Calculated properties

Crystal & Space group & System & Functional & Remark & Result \\
\hline
Ca$_{2}$B$_{6}$O$_{11}$ & P2$_{1}$/c & native Ca interstitial (Ca$_\text{i}$), in the growth that favours it most & r2SCAN with HSE06 band edges & - & formation energy with Fermi level in mid gap 2.80 eV \\
ordered In$_{0.2}$Ga$_{0.8}$P$_{0.2}$As$_{0.8}$ & R3m & - & PBEsol & - & shear modulus (Hill average) 39.09 GPa; Young's modulus (Hill average) 98.28 GPa; elastic constant C11 124.7 GPa; elastic constant C12 41.12 GPa; elastic constant C13 34.17 GPa; elastic constant C33 139.3 GPa \\
amorphous Ge47Ag17Te31Se5 & - & - & r2SCAN+rVV10 & a learned potential made the glass; its conductivities tend to be high & Cahill-Pohl minimum thermal conductivity at 300 K 0.39 W/(m K); Cahill-Pohl minimum thermal conductivity at high temperature 0.40 W/(m K); longitudinal speed of sound 3.08 km/s; transverse speed of sound 1.62 km/s \\
Fe3Hf on amorphous ZrO2 & - & - & r2SCAN with HSE06 band edges & a learned potential made the glass; doubtful & hole barrier 4.027 eV \\
Rb$_{13}$Fe$_{17}$O$_{32}$ & P1 & - & r2SCAN+U & - & formation energy -1.7 eV per atom \\
MnRhPd$_{14}$ & Amm2 & - & r2SCAN + SOC & - & spin magnetisation 0.54 T \\
IrNi$_{5}$Zn$_{6}$ & Cmmm & (010) surface, 18.3 Å film & HSE06 & doubtful: it includes the strain energy of another functional's geometry & surface energy 1.6 J/m² \\
Rh6PtGa & C2/m & - & r²SCAN & - & resistivity times mean free path along worst axis 12.9 ×10⁻¹⁶ Ω m² \\
ScGa7N8 & Cm & N on Ga's site, site 4b at 0.34 0.25 0.17 & r2SCAN with HSE06 band edges & further charges may be stable & transition level above valence band (+2/+1) 1.29 eV; transition level below conduction band (+2/+1) 2.09 eV; transition level above valence band (+1/0) 1.67 eV; transition level below conduction band (+1/0) 1.71 eV; transition level above valence band (0/-1) 2.38 eV; transition level below conduction band (0/-1) 1.00 eV \\
Y$_{2}$Rh$_{6}$Al$_{3}$B & P$\bar{6}$m2 & - & PBEsol & - & volume 16 Å³ per atom \\
CsBiSiS$_{4}$ & P2$_{1}$/c & - & r2SCAN+rVV10 & - & electrons per atom (filled shells, S 3p) 4.7; band centre from the valence band top (filled shells, S 3p) -1.83 eV \\
CuAu-I ordered In$_{0.5}$Ga$_{0.5}$As & P$\bar{4}$m2 & pair made of C incorporated on the As sublattice and C incorporated on the As sublattice (CAs–CAs), an ordered alloy & r²SCAN & the host may rearrange around C_As–C_As(0) & metastable transition level above valence band (+1/0) 0.20 eV \\